Computed values

ordered Mg₀.₅Hg₀.₅SiO₃ (C2/c, monoclinic) was studied in DFT-r2SCAN, where its unit cell volume equals 460.4 Å³, its number of atoms in the cell equals 40 and its volume per atom equals 11.51 Å³. ordered Sb₂Se₁.₅S₁.₅ (Cm, monoclinic) was studied in PBE+D3(BJ), where its unit cell volume (20 atoms) equals 500.0 Å³ and its volume per atom equals 25.00 Å³. AlN (Fm-3m) was studied in DFT (LDA), where its unit cell volume (8 atoms) equals 64.96 Å³. Within GFN1-xTB (tight binding), Ge₂SiC (Pmm2, orthorhombic) is found to have a unit cell volume (Z = 2) of 141.3 Å³.